{"formula": "MgZn4O5", "sg": "I4/m", "xc": "r2SCAN meta-GGA", "shear modulus [GPa]": 84, "Young's modulus [GPa]": 219}
{"formula": "InVO2(SeO3)2", "sg": "Pm", "xc": "r2SCAN meta-GGA", "average high-frequency dielectric constant ε∞": 4.08}
{"formula": "Sr4P2O(001) [I4/mmm] on a PtS(001) [P42/mmc] substrate, fit 2", "xc": "r2SCAN+rVV10", "work of separation W_sep [J m⁻²]": 1.26, "shortest interatomic distance across the interface [angstrom]": 2.19, "interface dipole potential [eV]": -3.04}
{"formula": "ThH2I2", "sg": "R-3m", "xc": "HSE06 hybrid DFT", "calculated smallest direct gap [eV]": 3.03, "calculated band gap in the presence of spin-orbit coupling [eV]": 2.59, "calculated minimum direct band gap with spin-orbit coupling [eV]": 2.59}
{"formula": "Y3C(001) slab", "sg": "Immm", "case": "Y-terminated, with YC beneath", "xc": "r2SCAN+rVV10", "work function φ [eV]": 3.03}
{"formula": "aragonite-type praseodymium orthoborate", "case": "holes", "xc": "r2SCAN+SOC", "Seebeck coefficient at 300 K and a carrier concentration of 1e+18 cm⁻³ [uV/K]": 639, "Seebeck coefficient at 300 K and a carrier concentration of 1e+19 cm⁻³ [uV/K]": 441, "Seebeck coefficient at 300 K and a carrier concentration of 1e+20 cm⁻³ [uV/K]": 246, "Seebeck coefficient at 300 K and a carrier concentration of 1e+21 cm⁻³ [uV/K]": 85}
{"formula": "Mg5Pd6P", "sg": "Cmmm", "xc": "r2SCAN meta-GGA", "bulk elastic modulus [GPa]": 109}
{"formula": "D03 Ta3W", "sg": "Fm-3m", "xc": "r2SCAN meta-GGA", "heat of formation [eV per atom]": -0.04}
{"formula": "Nb(110) [Im-3m] on a CaSnO3(001) [Pnma] substrate", "xc": "r2SCAN+rVV10", "remark": "this method failed a lab check: work of separation", "work of separation W_sep [J m⁻²]": 3.86}
{"formula": "ScZrTe4", "sg": "P2/m", "xc": "r2SCAN+rVV10", "interband imaginary permittivity ε″ at 3 eV": 5.4, "interband imaginary permittivity ε″ at 5 eV": 7.9}
{"formula": "TiW3B4", "sg": "Pmm2", "xc": "DFT (PBEsol)", "remark": "without LO-TO splitting", "top zone-centre optical mode [cm⁻¹]": 682}
{"formula": "ZnGaPS", "sg": "P3m1", "xc": "r2SCAN meta-GGA", "density ρ [g/cm³]": 4.12, "cohesive energy per atom [eV per atom]": 3.40}